First-principles data

DFT-HSE06 predicts that BaSr2NiO4 in C2/c has a unit cell volume (Z = 4) of 528.0 Å³. WC predicts that Mg5SSe4 in I-4m2 has a unit cell volume of 522.0 Å³ and a number of atoms in the cell of 20.